Crystal	Symmetry	System	Functional	Remark	Theoretical optical gap [eV]	experimental value
tetragonal Br2 Cu1 O2 Sr2	I4/mmm, No. 139	r2SCAN+rVV10 optimized structure	r2SCAN+rVV10 with independent particles and HSE06's gap, where absorption reaches 1 per μm	by direct transitions alone, 0.68 eV above the indirect gap	3.37	-
Tm2S3	Ia-3	on the r2SCAN structure	r2SCAN with independent particles and HSE06's gap, where absorption reaches 1 per μm	4f levels left out	3.89	Tm2S3 (cubic): band gap 2.43 eV
Na2In2SiS6	Cc	on the r2SCAN structure	r2SCAN with independent particles and HSE06's gap, where absorption reaches 1 per μm	-	3.64	band gap 3.27 eV (monoclinic)
tetragonal Cu2 O2 Sr1	I4₁/amd, No. 141	single point on the r2SCAN geometry	r2SCAN with independent particles and HSE06's gap, where absorption reaches 1 per μm	-	3.20	band gap 3.2 eV (p-type)